{"formula": "GeSi2Se6", "sg": "C2/c", "xc": "r2SCAN+rVV10", "frequency of the highest phonon mode [1/cm]": 477, "maximum longitudinal phonon frequency at the Gamma point [1/cm]": 473, "average phonon frequency [1/cm]": 195, "Debye temp. (from avg. phonon frequency) [K]": 374, "largest phonon band gap [1/cm]": 44, "phonon zero-point energy E_ZP [meV per atom]": 36.2}